Fe₃Co₄Ge (#123), at 2 gigapascals by PET-OMat-S (machine-learned potential) (remark: without LO-TO splitting) -> highest zone-center phonon frequency 291 cm-1
HfSeS₄ (#10) by PET-OMAD-S+D3(BJ) (machine-learned potential) (remark: without LO-TO splitting) -> highest zone-center phonon frequency 335 cm-1
Ga₂AlBN₄ (#111) by PET-OMAD-S (machine-learned potential) (remark: without LO-TO splitting) -> highest zone-center phonon frequency 751 cm-1
L12 CrNi₃ (#221), [001] axis strained uniaxially by -2% by SevenNet-l3i5 (machine-learned potential) (remark: without LO-TO splitting) -> highest zone-center phonon frequency 289 cm-1
NbCo₂Cu (#225), keeping the NbCo₂Al lattice by SevenNet-0 (machine-learned potential) (remark: without LO-TO splitting) -> highest zone-center phonon frequency 159 cm-1
ordered Mg₀.₅Cd₀.₂₅Zn₀.₂₅Se (#115) by MACE-MPA-0 (machine-learned potential) (remark: without LO-TO splitting) -> highest zone-center phonon frequency 315 cm-1
Ti₂ZnGe₃ (#38), biaxially strained by -2% in the (100) plane by PET-OMAD-S (machine-learned potential) (remark: without LO-TO splitting) -> highest zone-center phonon frequency 313 cm-1
Ga₇N₂P₄As (#160) by r2SCAN (remark: without LO-TO splitting) -> highest zone-center phonon frequency 610 cm-1
Ti₃MoC₄ (#139) by PBEsol (remark: without LO-TO splitting) -> highest zone-center phonon frequency 660 cm-1
AgZn₄ (#87) by PBEsol (remark: without LO-TO splitting) -> highest zone-center phonon frequency 175 cm-1
Ba₃Y₂ReO₉ (#164) by r2SCAN (remark: has imaginary modes; without LO-TO splitting) -> highest zone-center phonon frequency 809 cm-1
B2 RuAl (Pm-3m), -1.5% biaxial strain in the (110) plane by vdW-DF3-opt2 (remark: without LO-TO splitting) -> highest zone-center phonon frequency 346 cm-1
TeSe3O8 (Ama2), -2% uniaxial strain along [010] by rVV10 (remark: without LO-TO splitting) -> highest zone-center phonon frequency 834 cm-1
CaBi2ZrO6 (R-3) by PBEsol (remark: without LO-TO splitting) -> highest zone-center phonon frequency 649 cm-1
GaAl₅P₅As (#8) by r2SCAN (remark: without LO-TO splitting) -> highest zone-center phonon frequency 449 cm-1
Nb2Os3Sn2 (R3m) by r2SCAN (remark: without LO-TO splitting) -> highest zone-center phonon frequency 225 cm-1
Sn₇Ge₃PbSi (#156), at 3 gigapascals by PET-OMat-S (machine-learned potential) (remark: without LO-TO splitting) -> highest zone-center phonon frequency 315 cm-1
TaAl₂ (#65) by BLYP (remark: without LO-TO splitting) -> highest zone-center phonon frequency 332 cm-1
Ti₂B₃ (#63) by r2SCAN (remark: without LO-TO splitting) -> highest zone-center phonon frequency 880 cm-1
Na₂NiZnO₄ (#10) by HISS (remark: without LO-TO splitting) -> highest zone-center phonon frequency 628 cm-1
AgIn₆Bi (#123) by PBEsol (remark: without LO-TO splitting) -> highest zone-center phonon frequency 115 cm-1
Al₂STe₂ (#44) by PBEsol (remark: without LO-TO splitting) -> highest zone-center phonon frequency 460 cm-1
Cs2KInCl4 (Cm) by SevenNet-0 (machine-learned potential) (remark: without LO-TO splitting) -> highest zone-center phonon frequency 141 cm-1
Nd₄S₃Br₆ (#15) by r2SCAN+rVV10 (remark: without LO-TO splitting) -> highest zone-center phonon frequency 320 cm-1